## Y2C (space group R-3m)
GGA-PBEsol results
unit-cell edge length a: 3.562 Å
c lattice constant: 18.27 Å
theoretical density: 4.710 g cm⁻³
mean nearest-neighbour (NN) spacing: 2.453 Å
measured: a = 3.617, c = 17.96 Å (anti-CdCl2 type)

## CHfNTi (space group P4/mmm)
GGA-PBEsol results
unit-cell edge length a: 3.109 Å
c lattice constant: 4.447 Å
theoretical density: 9.749 g cm⁻³
mean nearest-neighbour (NN) spacing: 2.198 Å